Calculated properties

r2SCAN+D4 run on HfGe₂F₈ (C2/m, #12) finished: volume of the conventional unit cell (Z = 2) = 339.7 Å³, volume per atom = 15.44 Å³
r2SCAN meta-GGA run on Zn₂Ag₂Pb₃P₄ (P3̄m1, #164) finished: unit cell volume = 239.9 Å³, number of formula units Z = 1
PET-OMAD-S (machine-learned potential) run on Ge3C (P-4m2) finished: unit-cell volume (4 atoms) = 67.20 Å³
r2SCAN meta-GGA run on Ag₆Cu₄₄KCs₂ (P3̄, #147) finished: unit cell volume = 889.9 Å³, number of atoms in the cell = 53, volume per atom = 16.79 Å³